First-principles data

We ran r2SCAN meta-GGA on hexagonal Ru3UB2 (space group P6/mmm, no. 191) and found that its bulk modulus is 252 GPa.

We ran r²SCAN+rVV10 on tetragonal BiSn2Na3 (space group P4/mmm, no. 123) and found that its least plasma energy over polarisations is 3.09 eV, its share of sunlight that a flat surface absorbs is 23 %, its plasmonic quality −ε1/ε2 at 633 nm is 6.10, its reflectance at 633 nm is 67 % and its contrast of the reflectance between polarisations at 633 nm is 85 points.

We ran GGA-PBE on RbSrBi2O6 (space group Fm-3m) and found that its volume is 16.1 Å³/atom.

When SnSe:Na (N_Na = 10^20.42 cm⁻³, T_growth = 700 °C, anion share = 0.7) is calculated with r²SCAN (remark: in holes, at the solubility limit), the log10 of the doping limit per cm³ is 20.64.

When tetragonal BeB2F8 (space group I-42d, no. 122) is calculated with r2SCAN meta-GGA, the volume is 15.0 Å³/atom.

When CsCoF4 (space group P4/mmm) is calculated with r²SCAN+rVV10, the largest atomic moment is 3.00 μB, the magnetisation is 0.00 T and the lead of parallel spins over the best other order is -168 meV per magnetic atom.

We ran r²SCAN+rVV10 on trigonal Cd2BaSb2 (space group P-3m1, no. 164) and found that its magnetic moment is 0.00 μB/atom.

When rhombohedral PtAcH2 (space group R-3m, no. 166) is calculated with r2SCAN meta-GGA, the volume is 17.2 Å³/atom.